| crystal | space group | case | theory | remark | result |
|---|---|---|---|---|---|
| Zn2GeSiP4 | I-4 | electrons | r2SCAN+SOC | - | (S²σ/τ)_max at T = 300 K 8.8 ×10¹⁰ W/(m K² s); (S²σ/τ)_max at T = 600 K 31 ×10¹⁰ W/(m K² s); (S²σ/τ)_max at T = 900 K 60 ×10¹⁰ W/(m K² s) |
| cinnabar-type mercuric oxide | - | holes | r2SCAN+SOC | - | (S²σ/τ)_max at T = 300 K 21 ×10¹⁰ W/(m K² s); (S²σ/τ)_max at T = 600 K 42 ×10¹⁰ W/(m K² s); (S²σ/τ)_max at T = 900 K 48 ×10¹⁰ W/(m K² s) |
| CTAS | P321 | electrons | HSE06+SOC | - | (S²σ/τ)_max at T = 300 K 15 ×10¹⁰ W/(m K² s); (S²σ/τ)_max at T = 600 K 16 ×10¹⁰ W/(m K² s); (S²σ/τ)_max at T = 900 K 13 ×10¹⁰ W/(m K² s) |
| RhNb3P6O24 | R3 | electrons | r2SCAN+SOC | The electrons are so heavy that they may hop rather than move in bands, which the calculation assumes | (S²σ/τ)_max at T = 300 K 5.4 ×10¹⁰ W/(m K² s); (S²σ/τ)_max at T = 600 K 5.2 ×10¹⁰ W/(m K² s); (S²σ/τ)_max at T = 900 K 4.9 ×10¹⁰ W/(m K² s) |
| Sr2GeS4 | P21/m | holes | r2SCAN+SOC | - | (S²σ/τ)_max at T = 300 K 10 ×10¹⁰ W/(m K² s); (S²σ/τ)_max at T = 600 K 21 ×10¹⁰ W/(m K² s); (S²σ/τ)_max at T = 900 K 30 ×10¹⁰ W/(m K² s) |
| ScK3Si2O7 | P63/mmc | electrons | HSE06+SOC | - | (S²σ/τ)_max at T = 300 K 3.2 ×10¹⁰ W/(m K² s); (S²σ/τ)_max at T = 600 K 8.8 ×10¹⁰ W/(m K² s) |
| Ba2H3Br | P-3m1 | electrons | HSE06+SOC | - | highest power factor normalised by the relaxation time at 300 K with a Seebeck coefficient of magnitude no less than 100 microvolts per K 11 ×10¹⁰ W/(m K² s) |
| YBaS2F | P4/mmm | electrons | HSE06+SOC | - | (S²σ/τ)_max at T = 300 K 3.7 ×10¹⁰ W/(m K² s); (S²σ/τ)_max at T = 600 K 12 ×10¹⁰ W/(m K² s); (S²σ/τ)_max at T = 900 K 24 ×10¹⁰ W/(m K² s) |